## CuHg2GaS4 [Ama2]
BEEF-vdW results
remark: doubtful: it includes the strain energy of another functional's geometry
ΔHf: -0.3 eV atom⁻¹

## Sc (0001)/WS2 monolayer
r2SCAN+rVV10 results
unrelaxed work of adhesion: 1.99 J/m²
interlayer distance: 2.17 Å
contact work function: 3.70 eV
vacuum-level shift ΔE_vac upon sheet adsorption: 0.789 eV

## La3CO2 [Immm]
r2SCAN results
PDOS(EF) of lanthanum 5d orbitals per eV per atom of La: 0.37
PDOS(EF) of lanthanum 4f orbitals per eV per atom of La: 0.064
PDOS(EF) of carbon 2p orbitals per eV per atom of C: 0.15
PDOS(EF) of oxygen 2p orbitals per eV per atom of O: 0.026

## SrIr2Zn3 [Cmcm]
r2SCAN results
average atomic basin volume of strontium from Bader analysis: 19.3 Å3
average atomic basin volume of iridium from Bader analysis: 23.6 Å3
average atomic basin volume of zinc from Bader analysis: 15.0 Å3

## Co2ZnGa [I4/mmm]
r2SCAN results
remark: metallic, and in good metals electrons carry most of the heat
K/μ: 1.64
compressional wave velocity: 5.38 km/s
shear wave velocity: 3.12 km/s
average acoustic velocity: 3.46 km/s
Debye temperature TD: 453 K
κph,min: 1.3 W/m·K

## SrAu2Ga2Sn(11-20) surface [P-3m1], slab thickness = 4.5 Å
r2SCAN results
vacuum work function: 3.9 eV

## Mn3CrO6 [R-3]
r2SCAN+U and HSE06 results
wavenumber ν̃ of the most intense IR line: 448 cm⁻¹
integrated IR intensity (strongest peak): 1568 km/mol
total infrared intensity: 8131 km/mol
largest ωLO among the polar modes: 712 cm⁻¹

## AgAlSnS4 [I-4]
r2SCAN results
incompressibility: 36 GPa